DFT results

r2SCAN gives Sc2Ni3Al5 (Cmc21) a mean Bader basin volume (Sc) of 11.1 Å³, a mean Bader basin volume (Ni) of 25.6 Å³ and a mean Bader basin volume (Al) of 10.4 Å³.
r2SCAN predicts that RhIrB (Fdd2) has a mean Bader basin volume (Rh) of 14.5 Å³, a mean Bader basin volume (Ir) of 15.5 Å³ and a mean Bader basin volume (B) of 6.1 Å³.
r2SCAN predicts that Ca4MgZnIn2 (R-3m) has a mean Bader basin volume (Ca) of 16.0 Å³, a mean Bader basin volume (Mg) of 25.2 Å³, a mean Bader basin volume (Zn) of 34.3 Å³ and a mean Bader basin volume (In) of 49.1 Å³.
r2SCAN predicts that W7Mo5 (Cmmm) has a mean Bader basin volume (W) of 16.3 Å³ and a mean Bader basin volume (Mo) of 15.1 Å³.
r2SCAN gives SrLaMg4 (F-43m) a mean Bader basin volume (Sr) of 23.1 Å³, a mean Bader basin volume (La) of 34.4 Å³ and a mean Bader basin volume (Mg) of 30.2 Å³.
r2SCAN gives Yb8Cl17 (C2/c) a mean Bader basin volume (Yb) of 16.1 Å³ and a mean Bader basin volume (Cl) of 28.4 Å³.
r2SCAN predicts that Au8In2Al (C2/m) has a mean Bader basin volume (Au) of 21.5 Å³, a mean Bader basin volume (In) of 17.1 Å³ and a mean Bader basin volume (Al) of 5.4 Å³.
r2SCAN+U predicts that ScCrO4 (C2221) has a mean Bader basin volume (Sc) of 8.6 Å³, a mean Bader basin volume (Cr) of 7.7 Å³ and a mean Bader basin volume (O) of 15.0 Å³.
r2SCAN gives monocalcium silicate (P21/c) a mean Bader basin volume (Ca) of 12.0 Å³, a mean Bader basin volume (Si) of 2.8 Å³ and a mean Bader basin volume (O) of 15.5 Å³.
r2SCAN gives Mg2Pd3Al (P-3m1) a mean Bader basin volume (Mg) of 5.3 Å³, a mean Bader basin volume (Pd) of 23.9 Å³ and a mean Bader basin volume (Al) of 8.4 Å³.
r2SCAN predicts that Ba4GaSi3 (Pmm2) has a mean Bader basin volume (Ba) of 31.7 Å³, a mean Bader basin volume (Ga) of 32.9 Å³ and a mean Bader basin volume (Si) of 34.0 Å³.
r2SCAN+rVV10 predicts that LaAg2Cl5 (C2/c) has a mean Bader basin volume (Ag) of 19.7 Å³, a mean Bader basin volume (La) of 20.8 Å³ and a mean Bader basin volume (Cl) of 30.3 Å³.
r2SCAN predicts that ScNbNi14 (P4/mmm) has a mean Bader basin volume (Sc) of 9.0 Å³, a mean Bader basin volume (Nb) of 12.3 Å³ and a mean Bader basin volume (Ni) of 11.5 Å³.
r2SCAN+rVV10 gives K2TlUTe4 (P2/m) a mean Bader basin volume (K) of 22.9 Å³, a mean Bader basin volume (Tl) of 29.0 Å³, a mean Bader basin volume (U) of 23.0 Å³ and a mean Bader basin volume (Te) of 49.2 Å³.
r2SCAN gives CaLa2Sn (P4/mmm) a mean Bader basin volume (Ca) of 16.8 Å³, a mean Bader basin volume (La) of 32.0 Å³ and a mean Bader basin volume (Sn) of 47.6 Å³.
r2SCAN predicts that IrAl6Ge2 (P-62m) has a mean Bader basin volume (Ir) of 38.0 Å³, a mean Bader basin volume (Al) of 8.8 Å³ and a mean Bader basin volume (Ge) of 28.8 Å³.